Crystal & Symmetry & Theory & Bulk modulus [GPa] \\
\hline
rhombohedral Bi$_2$CuFeO$_6$ & R3, #146 & r²SCAN+U & 121 \\